First-principles data

- MnPt5As (#123): GGA-PBEsol density of states within about 0.4 eV of the Fermi energy 0.490 states/eV per atom, spin polarization around the Fermi energy 36.27 %, largest local spin magnetic moment μ_spin 3.832 Bohr magnetons, orbital contribution to the magnetic moment of the most magnetic element 0.024 Bohr magnetons
- tungsten(IV) oxide (#60): GGA-PBEsol density of states within about 0.4 eV of the Fermi energy 0.317 states/eV per atom
- NbCu2 (#63), fixed VCu2 cell: GGA-PBEsol density of states within about 0.4 eV of the Fermi energy 0.650 states/eV per atom
- NbVCu2Ge4 (#99): TM density of states within about 0.4 eV of the Fermi energy 0.295 states/eV per atom
- K3TiNb2O9 (#164), neutral O interstitial (O_i), 30-site supercell: r2SCAN-L density of states within about 0.4 eV of the Fermi energy 0.001 states/eV per atom
- Fe4Co8In3Ga (#221): AM05 density of states within about 0.4 eV of the Fermi energy 0.675 states/eV per atom, spin polarization around the Fermi energy -32.39 %, largest local spin magnetic moment μ_spin 2.863 Bohr magnetons
- hafnium diboride (#164), Mg dopant on a Hf site (MgHf), 1/18 substitution: TM density of states within about 0.4 eV of the Fermi energy 0.076 states/eV per atom
- Ag6InAu (#123): r²SCAN density of states within about 0.4 eV of the Fermi energy 0.275 states/eV per atom, formation energy referenced to the Pm-3m phases of Ag3In and Ag3Au -2.181 meV per atom
- Au2Cu2Sn (#127), Pb dopant on a Sn site (PbSn), 1/6 substitution: r²SCAN density of states within about 0.4 eV of the Fermi energy 0.256 states/eV per atom
- YAu8Al2 (#12): r²SCAN density of states within about 0.4 eV of the Fermi energy 0.270 states/eV per atom
- Cu2ZnGaTe4 (#42): r2SCAN+SOC density of states within about 0.4 eV of the Fermi energy 0.412 states/eV per atom
- SrLaCu2Sb2 (#164): r²SCAN density of states within about 0.4 eV of the Fermi energy 0.351 states/eV per atom